r²SCAN run on Ti₃TaW (space group No. 12) finished: ε_2 at 3 eV excluding the intraband (Drude) term = 17, ε_2 at 5 eV excluding the intraband (Drude) term = 12
r²SCAN run on LaRhAl₂ (space group No. 63) finished: ε_2 at 3 eV excluding the intraband (Drude) term = 13, ε_2 at 5 eV excluding the intraband (Drude) term = 7.1
r²SCAN run on LaYAu₂Ga₂ (space group No. 164) finished: ε_2 at 0.5 eV excluding the intraband (Drude) term = 20, ε_2 at 0.75 eV excluding the intraband (Drude) term = 33, ε_2 at 1 eV excluding the intraband (Drude) term = 37, ε_2 at 1.25 eV excluding the intraband (Drude) term = 30, ε_2 at 1.5 eV excluding the intraband (Drude) term = 22, ε_2 at 2 eV excluding the intraband (Drude) term = 16
r²SCAN run on Zr2Ni2Rh (space group P4/mbm) finished: ε_2 at 0.5 eV excluding the intraband (Drude) term = 83, ε_2 at 0.75 eV excluding the intraband (Drude) term = 40, ε_2 at 1 eV excluding the intraband (Drude) term = 34, ε_2 at 1.25 eV excluding the intraband (Drude) term = 32, ε_2 at 1.5 eV excluding the intraband (Drude) term = 29, ε_2 at 2 eV excluding the intraband (Drude) term = 17
r²SCAN run on CaCuAuP (space group P4/nmm) finished: ε_2 at 0.5 eV excluding the intraband (Drude) term = 27, ε_2 at 0.75 eV excluding the intraband (Drude) term = 24, ε_2 at 1 eV excluding the intraband (Drude) term = 15, ε_2 at 1.25 eV excluding the intraband (Drude) term = 9.1, ε_2 at 1.5 eV excluding the intraband (Drude) term = 12, ε_2 at 2 eV excluding the intraband (Drude) term = 8.6
r²SCAN+rVV10 run on AgSe₂ (space group No. 12) finished: ε_2 at 0.5 eV excluding the intraband (Drude) term = 15, ε_2 at 0.75 eV excluding the intraband (Drude) term = 15, ε_2 at 1 eV excluding the intraband (Drude) term = 18, ε_2 at 1.25 eV excluding the intraband (Drude) term = 15, ε_2 at 1.5 eV excluding the intraband (Drude) term = 13, ε_2 at 2 eV excluding the intraband (Drude) term = 10
r²SCAN run on Fe7Co (space group Immm) finished: ε_2 at 0.5 eV excluding the intraband (Drude) term = 21, ε_2 at 0.75 eV excluding the intraband (Drude) term = 17, ε_2 at 1 eV excluding the intraband (Drude) term = 20, ε_2 at 1.25 eV excluding the intraband (Drude) term = 21, ε_2 at 1.5 eV excluding the intraband (Drude) term = 21, ε_2 at 2 eV excluding the intraband (Drude) term = 18
r²SCAN run on Sc₅Co₄In (space group No. 123) finished: ε_2 at 0.5 eV excluding the intraband (Drude) term = 30, ε_2 at 0.75 eV excluding the intraband (Drude) term = 31, ε_2 at 1 eV excluding the intraband (Drude) term = 20, ε_2 at 1.25 eV excluding the intraband (Drude) term = 16, ε_2 at 1.5 eV excluding the intraband (Drude) term = 17, ε_2 at 2 eV excluding the intraband (Drude) term = 15
r²SCAN+rVV10 run on La₂FeCo (space group No. 160) finished: ε_2 at 3 eV excluding the intraband (Drude) term = 15, ε_2 at 5 eV excluding the intraband (Drude) term = 5.5
r²SCAN run on Hf₂ZrTaN (space group No. 123) finished: ε_2 at 0.5 eV excluding the intraband (Drude) term = 24, ε_2 at 0.75 eV excluding the intraband (Drude) term = 25, ε_2 at 1 eV excluding the intraband (Drude) term = 28, ε_2 at 1.25 eV excluding the intraband (Drude) term = 30, ε_2 at 1.5 eV excluding the intraband (Drude) term = 33, ε_2 at 2 eV excluding the intraband (Drude) term = 19
r²SCAN run on MnFeIrSi (space group No. 216) finished: ε_2 at 0.5 eV excluding the intraband (Drude) term = 28, ε_2 at 0.75 eV excluding the intraband (Drude) term = 48, ε_2 at 1 eV excluding the intraband (Drude) term = 35, ε_2 at 1.25 eV excluding the intraband (Drude) term = 27, ε_2 at 1.5 eV excluding the intraband (Drude) term = 20, ε_2 at 2 eV excluding the intraband (Drude) term = 16
r²SCAN run on TaW₄Mo₃ (space group No. 47) finished: ε_2 at 0.5 eV excluding the intraband (Drude) term = 36, ε_2 at 0.75 eV excluding the intraband (Drude) term = 29, ε_2 at 1 eV excluding the intraband (Drude) term = 29, ε_2 at 1.25 eV excluding the intraband (Drude) term = 31, ε_2 at 1.5 eV excluding the intraband (Drude) term = 31, ε_2 at 2 eV excluding the intraband (Drude) term = 26
r²SCAN run on Hf₆CoAs₂ (space group No. 189) finished: ε_2 at 3 eV excluding the intraband (Drude) term = 16, ε_2 at 5 eV excluding the intraband (Drude) term = 11
r²SCAN run on Zr3RhS (space group Cmcm) finished: ε_2 at 0.5 eV excluding the intraband (Drude) term = 52, ε_2 at 0.75 eV excluding the intraband (Drude) term = 47, ε_2 at 1 eV excluding the intraband (Drude) term = 36, ε_2 at 1.25 eV excluding the intraband (Drude) term = 32, ε_2 at 1.5 eV excluding the intraband (Drude) term = 29, ε_2 at 2 eV excluding the intraband (Drude) term = 20
r²SCAN run on ZrPd₆Pt (space group No. 123) finished: ε_2 at 0.5 eV excluding the intraband (Drude) term = 78, ε_2 at 0.75 eV excluding the intraband (Drude) term = 56, ε_2 at 1 eV excluding the intraband (Drude) term = 37, ε_2 at 1.25 eV excluding the intraband (Drude) term = 26, ε_2 at 1.5 eV excluding the intraband (Drude) term = 25, ε_2 at 2 eV excluding the intraband (Drude) term = 33
r²SCAN run on VNiPt4 (space group Cmmm) finished: ε_2 at 0.5 eV excluding the intraband (Drude) term = 98, ε_2 at 0.75 eV excluding the intraband (Drude) term = 65, ε_2 at 1 eV excluding the intraband (Drude) term = 67, ε_2 at 1.25 eV excluding the intraband (Drude) term = 63, ε_2 at 1.5 eV excluding the intraband (Drude) term = 58, ε_2 at 2 eV excluding the intraband (Drude) term = 43